Calculated properties

Crystal	Space group	Method	Unit-cell volume (40 atoms) [Å³]
Eu1 I6 K2 Li1	No. 225	r2SCAN+rVV10	1673